[r²SCAN+U] MnInO3 (space group P63cm), neutral Mn vacancy, Mn-rich: ΔM_tot = 1 μ_B
[r²SCAN+rVV10 with HSE06 band edges] MgMoTeO6 (space group P2_12_12), Mg-on-Te antisite defect (Mg_Te), in the growth limit that most favours this defect (remark: further charges may be stable): formation energy at the VBM for charge state 0 = 4.19 eV, formation energy at the VBM for charge state -1 = 5.37 eV, formation energy at the VBM for charge state -2 = 7.38 eV
[r2SCAN] KTiS2 (space group R3m): imaginary part of the dielectric constant due to interband transitions at 3 eV = 3.1, imaginary part of the dielectric constant due to interband transitions at 5 eV = 7.6
[r2SCAN] YNi3Ge2 (space group C2/m): average net Bader charge per Y atom = 1.73 e, average net Bader charge per Ni atom = -0.30 e, average net Bader charge per Ge atom = -0.41 e
[r2SCAN] Sr3Si5 (space group P-62m): main component Vzz of the EFG tensor at Sr = 3.08 ×10²¹ V/m², (Vxx − Vyy)/Vzz at the Sr site = 0.24, Sr quadrupolar coupling magnitude = 22.7 MHz, highest-frequency Sr NQR line = 3.76 MHz
[r2SCAN] Heusler TmCu2In: indium 5p occupation number per atom = 2.7, occupied In 5p band center relative to the Fermi level = -2.75 eV
[r2SCAN] Y3ZnGa2 (space group P4/mmm) (remark: metallic, and in good metals electrons carry most of the heat): K/G = 1.67, longitudinal wave speed cL = 4.67 km s⁻¹, transverse acoustic velocity = 2.69 km s⁻¹, mean sound speed = 2.99 km s⁻¹, TD = 315 K, amorphous limit of the lattice thermal conductivity = 0.70 W/(m·K)
[r2SCAN] Sc3MgHf (space group P21/m): mean atomic volume = 23.7 Å^3/atom
[r²SCAN+U] ZnMnRuO6 (space group P4_2nm): K0 = 205 GPa
[PBEsol] KHgCl3 (space group Pm-3m): K0 = 34 GPa
[r²SCAN+rVV10] cubic ZrO2 (111) covered by orthorhombic CaSc2O4 (001): ideal work of separation (W_sep) = 1.48 J/m², minimum interfacial distance = 2.09 Å, potential step due to the interface dipole = -0.628 eV
[r2SCAN] BaMo2O7 (space group Pa-3): shear elastic modulus = 6 GPa, E-modulus = 16 GPa